Within r2SCAN+rVV10, Rb2PaUTe4 (P2/m) is found to have an electrons per atom (filled shells, Rb 4p) of 6.0, a band centre from the Fermi level (filled shells, Rb 4p) of -12.66 eV, an electrons per atom (filled shells, Pa 6d) of 2.5, an electrons per atom (filled shells, Pa 5f) of 1.9, a band centre from the Fermi level (filled shells, Pa 5f) of -0.77 eV and an electrons per atom (filled shells, U 6d) of 2.2.